Calculations on B1 In2 O12 P3 in #176 with r2SCAN yield a conventional cell volume of 454.7 Å³ and a number of formula units Z of 2.

With PBEsol, we obtain for Ag2 Cr2 S6 Sn1 in #12 a conventional cell volume of 475.7 Å³ and a number of atoms in the cell of 22.

Calculations on O6 Si2 Sn1 in #21 with PW91 yield a conventional cell volume of 299.2 Å³ and a number of atoms in the cell of 18.

With r2SCAN+rVV10, we obtain for K1 Lu1 S2 in #166 a conventional cell volume (hexagonal axes) of 291.4 Å³ and a number of formula units Z of 3.

Calculations on Ba3In2O6 in I4/mmm with MACE-MPA-0+D3(BJ) (machine-learned potential) yield a conventional cell volume (Z = 2) of 389.5 Å³ and a volume per atom of 17.71 Å³.

Calculations on double perovskite BaHoCo2O5 in #123 with r2SCAN yield a conventional cell volume (Z = 1) of 111.2 Å³.

Calculations on Nd2Cr4Si5 in Ibam with PBE yield a conventional cell volume of 688.2 Å³ and a number of formula units Z of 4.

With r2SCAN, we obtain for PbTiO3 in P4mm a conventional cell volume (5 atoms) of 64.53 Å³.

Calculations on In2O3 in R-3 with HSE06 yield a conventional cell volume (hexagonal axes, Z = 6) of 402.4 Å³.

With r2SCAN, we obtain for wurtzite CuCl a conventional cell volume (Z = 2) of 76.88 Å³.

Calculations on Mn1 O3 V1 in #155 with PBEsol yield a conventional cell volume (hexagonal axes, 30 atoms) of 300.5 Å³ and a volume per atom of 10.02 Å³.

With vdW-DF2, we obtain for Cs4 Ge1 P4 Se12 in #29 a conventional cell volume of 2999 Å³ and a number of atoms in the cell of 84.

With r2SCAN, we obtain for Bi1 Ga1 Mg14 in #187 a conventional cell volume (16 atoms) of 358.7 Å³.

Calculations on Be1 Cl1 I1 in #137 with r2SCAN+rVV10 yield a conventional cell volume (24 atoms) of 635.5 Å³.

With MEAM (force field), we obtain for Co1 Pd1 in #187 a conventional cell volume (2 atoms) of 26.32 Å³.

With r2SCAN, we obtain for Cu6 Pt3 Ta1 Ti2 in #25 a conventional cell volume of 166.4 Å³ and a number of formula units Z of 1.